Computed values

Q: What does r²SCAN give for Au1 Ni1 Zr2 (space group P4mm)?
A: The unit cell volume is 72.87 Å³ and the number of atoms in the cell is 4.

Q: What does r2SCAN+rVV10 give for B1 Co2 Ge1 La1 (space group I4mm)?
A: The unit cell volume (10 atoms) is 150.9 Å³.